Computed values

Crystal  Space group  Functional  Remark  Result
Mg3La3CoPd2  P-62m  PET-OMat-S (machine-learned potential)  -  unit-cell volume 211.2 Å³; number of atoms in the cell 9; volume per atom 23.47 Å³
hexagonal vanadium diboride  -  r2SCAN meta-GGA  -  cell volume V 23.26 Å³; number of atoms in the cell 3
PbSiS4  #82  DFT-LDA  doubtful: it relaxed to a cell whose proportions differ from the given one's by over 8%  cell volume 282.7 Å³; number of atoms in the cell 12
FeAgRbF6  #119  HSE06 hybrid DFT  -  cell volume V 298.1 Å³; number of atoms in the cell 18
Sn2Sr  #164  r2SCAN+rVV10  -  conventional cell volume (3 atoms) 97.56 Å³; volume per atom 32.52 Å³
Ge2Sc2Se5  R3m  rVV10  -  cell volume (hexagonal axes) 673.0 Å³; number of atoms in the cell 27
CsSc21Te32  C2/m  r2SCAN+rVV10  -  cell volume (108 atoms) 3716 Å³
A15 tungsten  -  DFT (PBEsol)  -  volume of the unit cell (8 atoms) 127.4 Å³; volume per atom 15.92 Å³
alpha-Si3N4  P31c  PET-MAD-S 1.6 (machine-learned potential)  -  unit cell volume 292.1 Å³; number of atoms in the cell 28; volume per atom 10.43 Å³
Al3InP4  #215  r2SCAN+D3(BJ)  -  unit cell volume (8 atoms) 171.0 Å³
B2TeO6  #2  r2SCAN+rVV10  -  volume of the conventional unit cell (Z = 1) 94.95 Å³; volume per atom 10.55 Å³
Ni4La3P4  #71  r2SCAN meta-GGA  -  unit cell volume 380.6 Å³; number of formula units Z 2; volume per atom 17.30 Å³